Computed values

zinc blende Si<sub>0.5</sub>Ge<sub>0.5</sub>, P<sub>Ge</sub>–H<sub>i</sub> pair, chemically ordered alloy by HSE06 → binding energy for P<sub>Ge</sub><sup>1+</sup> + H<sub>i</sub><sup>1-</sup> -> (P<sub>Ge</sub>–H<sub>i</sub>)<sup>0</sup> (energy released on pairing) 0.85 eV
ordered Sn<sub>0.375</sub>Ge<sub>0.375</sub>Si<sub>0.25</sub> (Pm, monoclinic), Al<sub>Sn</sub> defect (next to 3 Ge and 1 Sn), 1 in every 12 substituted by r²SCAN → substitution energy 0.05 eV